Calculated properties

| crystal | symmetry | functional | mass density [g/cm3] | energy above the lowest-energy combination of other phases [meV per atom] | cohesive energy of the solid [eV per atom] | DOS at the Fermi level [per eV per atom] |
|---|---|---|---|---|---|---|
| AcPdSn | Pnma, #62 | r2SCAN | 9.47 | 20 | 4.53 | 0.85 |